DFT results

DFT-r2SCAN predicts that cubic perovskite BaGeO3 [Pm-3m] has a unit cell volume (5 atoms) of 60.10 Å³.
DFT-r2SCAN predicts that Sr2CuO2F2 [No. 139] has a unit cell volume of 200.5 Å³ and a number of formula units Z of 2.
vdW-DF3-opt1 gives NbIrZn [No. 187] a unit cell volume of 45.11 Å³, a number of atoms in the cell of 3 and a volume per atom of 15.04 Å³.
HSE06+D3(BJ) gives O [P42/mnm] a volume of the unit cell (4 atoms) of 84.44 Å³.
DFT-r2SCAN predicts that MoCo3SiGe3 [P1] has a unit cell volume of 102.7 Å³, a number of atoms in the cell of 8 and a volume per atom of 12.84 Å³.
DFT-r2SCAN gives YPbPS [No. 123] a volume of the unit cell (4 atoms) of 98.11 Å³.
r2SCANh gives TlAg7Ga8O16 [No. 1] a conventional cell volume (Z = 1) of 441.9 Å³.
PET-OMAD-S (machine-learned potential) gives Ga3P2As [No. 156] a unit-cell volume (Z = 1) of 125.6 Å³.
DFT-r2SCAN predicts that NiZnAl4 [P4/mcc] has a unit cell volume of 176.4 Å³ and a number of atoms in the cell of 12.
rev-vdW-DF2 predicts that WGeSi [No. 65] has a cell volume of 175.5 Å³ and a number of formula units Z of 4.
DFT-HSE06 gives ZrTi3Ag4In4 [No. 215] a unit cell volume of 254.7 Å³ and a number of formula units Z of 1.
rev-vdW-DF2 predicts that Bi3PS3Te3 [No. 6] has a cell volume (Z = 1) of 284.4 Å³ and a volume per atom of 28.44 Å³.
DFT-PBEsol predicts that halite (NaCl) has a unit-cell volume of 175.1 Å³, a number of formula units Z of 4 and a volume per atom of 21.89 Å³.
RPBE gives B3 ZnO a conventional cell volume (Z = 4) of 103.0 Å³ and a volume per atom of 12.87 Å³.
DFT-PBE gives Nb3Cr2N5 [No. 12] a conventional cell volume of 202.0 Å³ and a number of atoms in the cell of 20.
DFT-r2SCAN gives SrCa2O3 [No. 71] a unit cell volume (Z = 2) of 189.7 Å³.
HSE06+D3 predicts that C11H24Cl6Ga2Te2 [No. 2] has a volume of the unit cell of 1202 Å³, a number of formula units Z of 2 and a volume per atom of 13.36 Å³.
DFT-r2SCAN gives La2TiN3 [No. 63] a volume of the unit cell of 367.2 Å³ and a number of atoms in the cell of 24.
GFN1-xTB (tight binding) predicts that ReWMo2S8 [No. 187] (remark: doubtful: it relaxed to a cell whose proportions differ from the given one's by over 8%) has a unit cell volume of 209.5 Å³, a number of formula units Z of 1 and a volume per atom of 17.45 Å³.
DFT-r2SCAN predicts that Li4InRh3O8 [R-3m] has a cell volume V (hexagonal axes) of 467.5 Å³ and a number of formula units Z of 3.
DFT-r2SCAN gives YNi4As2 [No. 136] a unit cell volume of 194.2 Å³, a number of formula units Z of 2 and a volume per atom of 13.87 Å³.
DFT-r2SCAN predicts that Li2Pt8Cu5 [No. 10] has a cell volume of 411.9 Å³, a number of atoms in the cell of 30 and a volume per atom of 13.73 Å³.
DFT-r2SCAN gives C15 ZrNi2 a volume of the conventional unit cell of 330.8 Å³ and a number of formula units Z of 8.
DFT-r2SCAN gives NaCa2OsO6 [P21/c] a unit cell volume of 248.0 Å³ and a number of atoms in the cell of 20.
DFT-PBE gives CsCdF2I [Pmmm] a cell volume V (10 atoms) of 277.4 Å³ and a volume per atom of 27.74 Å³.
PET-OMat-S (machine-learned potential) gives Zn6S5Se [No. 157] a volume of the conventional unit cell (12 atoms) of 249.1 Å³.
optB88-vdW gives AlN [No. 216] a cell volume V of 86.02 Å³, a number of formula units Z of 4 and a volume per atom of 10.75 Å³.
r2SCAN+rVV10 predicts that Cs2GeI4 [I4/mmm] has a unit cell volume (14 atoms) of 644.3 Å³.
DFT-r2SCAN predicts that RbAu3S2 [P-3m1] has a cell volume of 169.4 Å³ and a number of formula units Z of 1.
DFT-r2SCAN predicts that VCuSi2 [No. 129] has a volume of the conventional unit cell of 100.2 Å³ and a number of atoms in the cell of 8.
DFT-r2SCAN gives NaRe2O6 [No. 225] a volume of the unit cell (36 atoms) of 436.0 Å³ and a volume per atom of 12.11 Å³.
SevenNet-l3i5 (machine-learned potential) gives Nb2O5 [No. 59] a cell volume V (14 atoms) of 205.8 Å³.